DFT results

Lu2WO6(101) (P2/c) grown on Si2N2O(110) (Cmc21) | r2SCAN+rVV10 with HSE06 band edges | band offset VBM(Lu2WO6) − VBM(Si2N2O) -1.60 eV | band offset CBM(Lu2WO6) − CBM(Si2N2O) -3.51 eV